First-principles data

With r²SCAN+rVV10, we obtain for Tl2PdI2Br4 [C2/m] an E_hull of 9 meV atom⁻¹, an E_coh per atom of 2.58 eV/atom, a D_calc of 6.47 g/cm3 and a formation enthalpy with spin-orbit coupling of -0.538 eV/atom.
Calculations on Mg2H2O3 [P-3m1] with r²SCAN+D3(BJ) yield a frequency of the lowest Γ-point optical mode (negative values denote imaginary frequencies) of 153.1 cm-1.
Calculations on CaLa2Cu2O7 [I4/mmm] with r2SCAN yield a mh (∥ ab) of 0.30 m_0.
Calculations on TlAg2Ga3Al4Se12 [P2_1] with HSE06 yield a calculated electronic band gap of 2.86 eV.
Calculations on B4 magnesium selenide with PBEsol yield a maximum zone-centre vibrational frequency of the computational cell of 288.1 cm-1.
With r2SCAN, we obtain for TiMoP [P-62m] an average QTAIM charge of Ti of 1.38 e, an average QTAIM charge of Mo of 0.06 e and an average QTAIM charge of P of -1.44 e.
With G0W0+BSE, we obtain for clinoenstatite-type magnesium metagermanate a n_BSE(589 nm) of 1.756. When MgGeO3 (phase not stated) is measured, the refractive index is 1.759 (at 589 nm, greatest principal value).
With r2SCAN, we obtain for LiGdO2 [P2_1/c] a V/N of 13.6 Å³ per atom.
With r2SCAN, we obtain for La3Rh2Zn2Si4 [Immm] an average atomic basin volume of lanthanum from Bader analysis of 21.4 Å3, an average atomic basin volume of rhodium from Bader analysis of 23.6 Å3, an average atomic basin volume of zinc from Bader analysis of 15.8 Å3 and an average atomic basin volume of silicon from Bader analysis of 20.1 Å3.
With r²SCAN+rVV10, we obtain for CsYAs2S7 [C2] a 3p-projected electron count per S site in the occupied bands of 4.6 and a VBM-referenced center of mass of the occupied S 3p partial DOS of -1.75 eV.
Calculations on a (221)-oriented surface of cubic silver oxide [Pn-3m] (a half layer of Ag termination above O) with r2SCAN yield an avg. surface energy γs of 0.63 J m⁻² and a tensile surface stress averaged over both faces and all in-plane directions of 0.6 N/m.
Calculations on a vacancy on the O sublattice (V_O) in CsNa8B21O36 [I-4] (8g site at (0.1, 0.79, 0.96)) with DD-RSH-CAM (remark: further charges may be stable) yield a (2+/0) charge transition level above the VBM of 6.33 eV and a (2+/0) charge transition level below the CBM of 3.31 eV.